compound	space group	method	result
RhAuSn4	P4/mmm	r2SCAN	mean atoms-in-molecules (AIM) charge on Rh -0.93 e; mean atoms-in-molecules (AIM) charge on Au -1.02 e; mean atoms-in-molecules (AIM) charge on Sn 0.49 e
tetragonal intermetallic Y2MgSn2	P4/mbm, no. 127	r2SCAN	mean atoms-in-molecules (AIM) charge on Y 1.51 e; mean atoms-in-molecules (AIM) charge on Mg 1.11 e; mean atoms-in-molecules (AIM) charge on Sn -2.06 e
monoclinic intermetallic La2CuIn2	C2/m, no. 12	r2SCAN	mean atoms-in-molecules (AIM) charge on La 1.34 e; mean atoms-in-molecules (AIM) charge on Cu -0.71 e; mean atoms-in-molecules (AIM) charge on In -0.98 e
orthorhombic cesium plutonium fluoride CsPuF4	Pnma, no. 62	r²SCAN+U	mean atoms-in-molecules (AIM) charge on Cs 0.91 e; mean atoms-in-molecules (AIM) charge on Pu 2.35 e; mean atoms-in-molecules (AIM) charge on F -0.82 e
orthorhombic Rb2BrClF8	Immm, no. 71	r2SCAN	mean atoms-in-molecules (AIM) charge on Rb 0.94 e; mean atoms-in-molecules (AIM) charge on Br 1.52 e; mean atoms-in-molecules (AIM) charge on Cl 1.22 e; mean atoms-in-molecules (AIM) charge on F -0.58 e
tetragonal lithium lead tantalum oxide Li2PbTa2O7	I4/mmm, no. 139	r2SCAN	mean atoms-in-molecules (AIM) charge on Li 0.91 e; mean atoms-in-molecules (AIM) charge on Pb 1.47 e; mean atoms-in-molecules (AIM) charge on Ta 3.03 e; mean atoms-in-molecules (AIM) charge on O -1.33 e
trigonal intermetallic La2AgIn3	P3m1, no. 156	r2SCAN	mean atoms-in-molecules (AIM) charge on La 1.40 e; mean atoms-in-molecules (AIM) charge on Ag -0.87 e; mean atoms-in-molecules (AIM) charge on In -0.64 e
ScCo4Sn4Ge2	I-42m	r2SCAN	mean atoms-in-molecules (AIM) charge on Sc 1.57 e; mean atoms-in-molecules (AIM) charge on Co -0.48 e; mean atoms-in-molecules (AIM) charge on Sn 0.16 e; mean atoms-in-molecules (AIM) charge on Ge -0.14 e
hexagonal intermetallic BaSn5	P6/mmm, no. 191	r2SCAN	mean atoms-in-molecules (AIM) charge on Ba 1.25 e; mean atoms-in-molecules (AIM) charge on Sn -0.25 e
melilite-type Er2Be2GeO7	-	r2SCAN	mean atoms-in-molecules (AIM) charge on Er 2.25 e; mean atoms-in-molecules (AIM) charge on Be 1.75 e; mean atoms-in-molecules (AIM) charge on Ge 2.49 e; mean atoms-in-molecules (AIM) charge on O -1.50 e
orthorhombic intermetallic MgIn2	Immm, no. 71	r2SCAN	mean atoms-in-molecules (AIM) charge on Mg 1.38 e; mean atoms-in-molecules (AIM) charge on In -0.69 e
orthorhombic rubidium magnesium indium fluoride RbMgInF6	Imma, no. 74	r2SCAN	mean atoms-in-molecules (AIM) charge on Rb 0.94 e; mean atoms-in-molecules (AIM) charge on Mg 1.79 e; mean atoms-in-molecules (AIM) charge on In 2.20 e; mean atoms-in-molecules (AIM) charge on F -0.82 e
hexagonal Y3AgSiS7	P6_3, no. 173	r2SCAN	mean atoms-in-molecules (AIM) charge on Ag 0.22 e; mean atoms-in-molecules (AIM) charge on Y 2.05 e; mean atoms-in-molecules (AIM) charge on Si 2.71 e; mean atoms-in-molecules (AIM) charge on S -1.30 e
monoclinic cesium scandium plutonium telluride Cs3ScPu2Te6	C2/m, no. 12	r²SCAN+rVV10	mean atoms-in-molecules (AIM) charge on Cs 0.75 e; mean atoms-in-molecules (AIM) charge on Sc 1.73 e; mean atoms-in-molecules (AIM) charge on Pu 1.62 e; mean atoms-in-molecules (AIM) charge on Te -1.20 e
tetragonal ordered Hf0.5Zr0.5TaSi	I4mm, no. 107	r2SCAN	mean atoms-in-molecules (AIM) charge on Hf 1.40 e; mean atoms-in-molecules (AIM) charge on Zr 1.41 e; mean atoms-in-molecules (AIM) charge on Ta 0.36 e; mean atoms-in-molecules (AIM) charge on Si -1.76 e
Ba3Se4I2	C2/c	r²SCAN+rVV10	mean atoms-in-molecules (AIM) charge on Ba 1.47 e; mean atoms-in-molecules (AIM) charge on Se -0.73 e; mean atoms-in-molecules (AIM) charge on I -0.75 e
monoclinic intermetallic La8IrCu2	C2/m, no. 12	r2SCAN	mean atoms-in-molecules (AIM) charge on La 0.63 e; mean atoms-in-molecules (AIM) charge on Ir -1.99 e; mean atoms-in-molecules (AIM) charge on Cu -1.53 e
CsTl2PaI8	P2/m	r²SCAN+rVV10	mean atoms-in-molecules (AIM) charge on Cs 0.84 e; mean atoms-in-molecules (AIM) charge on Tl 0.58 e; mean atoms-in-molecules (AIM) charge on Pa 2.13 e; mean atoms-in-molecules (AIM) charge on I -0.52 e
trigonal titanium chromium arsenide TiCrAs2	P-3m1, no. 164	r2SCAN	mean atoms-in-molecules (AIM) charge on Ti 1.46 e; mean atoms-in-molecules (AIM) charge on Cr 0.97 e; mean atoms-in-molecules (AIM) charge on As -1.22 e
monoclinic SbF4	P2_1/c, no. 14	r²SCAN+rVV10	mean atoms-in-molecules (AIM) charge on Sb 2.87 e; mean atoms-in-molecules (AIM) charge on F -0.72 e
monoclinic Na3Mg2P5O16	P2/c, no. 13	r2SCAN	mean atoms-in-molecules (AIM) charge on Na 0.90 e; mean atoms-in-molecules (AIM) charge on Mg 1.79 e; mean atoms-in-molecules (AIM) charge on P 3.88 e; mean atoms-in-molecules (AIM) charge on O -1.60 e
YIn2F4	I4/mmm	r2SCAN	mean atoms-in-molecules (AIM) charge on Y 2.42 e; mean atoms-in-molecules (AIM) charge on In 0.41 e; mean atoms-in-molecules (AIM) charge on F -0.81 e
BaGe2	P4332	r2SCAN	mean atoms-in-molecules (AIM) charge on Ba 1.27 e; mean atoms-in-molecules (AIM) charge on Ge -0.63 e
monoclinic barium palladium silver nitride Ba6PdAg2N	P2_1/c, no. 14	r2SCAN	mean atoms-in-molecules (AIM) charge on Ba 1.07 e; mean atoms-in-molecules (AIM) charge on Pd -1.51 e; mean atoms-in-molecules (AIM) charge on Ag -1.52 e; mean atoms-in-molecules (AIM) charge on N -1.87 e
orthorhombic potassium mercury rhodium fluoride KHgRhF6	Imma, no. 74	r2SCAN	mean atoms-in-molecules (AIM) charge on K 0.94 e; mean atoms-in-molecules (AIM) charge on Hg 1.33 e; mean atoms-in-molecules (AIM) charge on Rh 1.68 e; mean atoms-in-molecules (AIM) charge on F -0.66 e
tetragonal scandium zirconium germanide ScZrGe	P4/nmm, no. 129	r2SCAN	mean atoms-in-molecules (AIM) charge on Sc 1.53 e; mean atoms-in-molecules (AIM) charge on Zr 0.54 e; mean atoms-in-molecules (AIM) charge on Ge -2.07 e
Ca4Pt3Au	Pmm2	r2SCAN	mean atoms-in-molecules (AIM) charge on Ca 1.39 e; mean atoms-in-molecules (AIM) charge on Pt -1.47 e; mean atoms-in-molecules (AIM) charge on Au -1.17 e
monoclinic intermetallic LaCoCu	P2_1/c, no. 14	r2SCAN	mean atoms-in-molecules (AIM) charge on La 1.25 e; mean atoms-in-molecules (AIM) charge on Co -0.64 e; mean atoms-in-molecules (AIM) charge on Cu -0.62 e
hexagonal intermetallic Zr3NiPd2Zn3	P-62m, no. 189	r2SCAN	mean atoms-in-molecules (AIM) charge on Zr 1.62 e; mean atoms-in-molecules (AIM) charge on Ni -0.88 e; mean atoms-in-molecules (AIM) charge on Pd -1.62 e; mean atoms-in-molecules (AIM) charge on Zn -0.25 e
tetragonal intermetallic HfIr2Au	P4/mmm, no. 123	r2SCAN	mean atoms-in-molecules (AIM) charge on Hf 1.92 e; mean atoms-in-molecules (AIM) charge on Ir -0.68 e; mean atoms-in-molecules (AIM) charge on Au -0.56 e
tetragonal barium gold silicide Ba2Au5Si2	P4/mmm, no. 123	r2SCAN	mean atoms-in-molecules (AIM) charge on Ba 1.42 e; mean atoms-in-molecules (AIM) charge on Au -0.93 e; mean atoms-in-molecules (AIM) charge on Si 0.91 e
Sr2MnSnSe5	Cmc21	r²SCAN+rVV10	mean atoms-in-molecules (AIM) charge on Sr 1.52 e; mean atoms-in-molecules (AIM) charge on Mn 1.09 e; mean atoms-in-molecules (AIM) charge on Sn 1.34 e; mean atoms-in-molecules (AIM) charge on Se -1.09 e